Simulation summary

Q: What does DFT-r2SCAN give for anti-CdI2-type Ti2O (P-3m1)?
A: The phonon-induced electrical resistivity parallel to the basal plane at room temperature is 27.69 micro-ohm cm, the c-axis electron-phonon resistivity at room temperature is 12.46 micro-ohm cm, the electron-phonon mass enhancement parameter λ is 0.247 and the electron MFP at room temperature is 8.318 nm.

Q: What does DFT-r2SCAN give for Ni2TaAl (Fm-3m)?
A: The calculated density is 10.34 g/cm³, the energy relative to competing phases is 13 meV/atom, the E_coh per atom is 5.69 eV/atom and the density of states at the Fermi level is 0.51 per eV per atom.

Q: What does MACE-MPA-0 (machine-learned potential) give for Zr3V (Fm-3m) (remark: doubtful: the cell and its end members may not have kept one structure)?
A: The enthalpy of mixing ΔH_mix with respect to pure Im-3m vanadium and Im-3m zirconium is 102.2 meV/atom.

Task: estimate the DFT-r2SCAN result for Na2AgSb (Cmcm).
Answer: calculated density 4.36 g/cm³, energy relative to competing phases -35 meV/atom and E_coh per atom 2.34 eV/atom

Task: estimate the r2SCAN+D3(BJ) result for SrGaSiH (P3m1) (biaxially strained by +2% in the (0001) plane).
Answer: mh* (harmonic average over directions) 0.662 m_e, strain energy 7.380 meV/atom and average in-plane stress (tensile positive) 3.337 GPa

Q: What does vdW-DF-cx give for BiF3 (bismuth(III) fluoride) (Imm2)?
A: The calculated density is 7.64 g/cm³.
Measurements on BiF3 (phase not stated) find a density of 8.25 g/cm³ (293 K).

Q: What does DFT-HSE06 give for Ba2Cd(BO3)2 (R-3m)?
A: The theoretical Eg is 5.0 eV.

Task: estimate the DFT-r2SCAN result for a neutral Mn vacancy in Li2CdMn3O8 (R-3m) (28-atom cell) (remark: doubtful: the moment doesn't fit the electron count, so bands are partly filled on this k-mesh).
Answer: total magnetization of the cell 14.62 μB and largest atomic spin magnetic moment 2.586 μB